Calculated properties

trigonal Bi2Ge2Se5 (P-3m1), electrons
functional: HSE06+SOC
thermoelectric power (TEP) at 900 K with doping of 1e+19 per cubic centimetre: -175 μV/K
thermoelectric power (TEP) at 900 K with doping of 1e+20 per cubic centimetre: -166 μV/K

monoclinic MnGe2F6 (P21/c)
functional: r²SCAN+U
electron mass 9° off the ab-plane normal: 1.0 m0
b-axis electron effective mass: 1.6 m0
effective mass of electrons at an angle of 9° to the crystallographic a axis: 1.7 m0

tetragonal Ga2ZnSiAs4 (I-42m), Ga vacancy
functional: HSE
remark: further charges may be stable
ε(1-/2-) − E_v: 0.58 eV
E_c − ε(1-/2-): 1.10 eV
ε(2-/3-) − E_v: 1.01 eV
E_c − ε(2-/3-): 0.67 eV

monoclinic VKO3 (P21/m)
functional: r²SCAN
b-axis electron effective mass: 2.7 m0